Crystal; Symmetry; Theory; Remark; Result
Sr2Ca2FePtO8; Amm2, #38; DFT-PBEsol; another spin order may be lower; magnetic moment per formula unit 3.96 μB
KSrRuO4; P4/nmm, #129; DFT-r2SCAN; -; net magnetic moment 0.00 μB per formula unit
Hg3HfTe2Br6; P-3m1; r2SCAN+rVV10; -; net moment 0.00 μB/formula unit
Cu3TiTa3O11; C2, #5; DFT-r2SCAN; -; net magnetic moment 0.00 μB per formula unit
1T-iron dichloride; P-3m1, #164; DFT-r2SCAN; -; magnetic moment 0.00 μB/formula unit
Sr3Mg4Ge4; Immm, #71; DFT-r2SCAN; -; net moment 0.00 μB/formula unit
double perovskite CaMnTi2O6; P42mc, #105; r2SCAN+U; -; magnetic moment 0.00 μB/formula unit
Au2CoSiO4; Pc; PBE+U; another spin order may be lower; magnetic moment 3.00 μB/formula unit
Cs2RbUS4; P2/m; r2SCAN+rVV10; -; net moment 0.00 μB/formula unit
NbVBr6; P-31m, #162; r2SCAN+SOC; another spin order may be lower; magnetic moment 2.01 μB per formula unit
Ac2MnScS6; P21/c; DFT-r2SCAN; -; total magnetic moment 0.00 μB per formula unit
Fe4Pt4Ni; I4/mmm; OFR2; -; total magnetic moment 13.57 μB/formula unit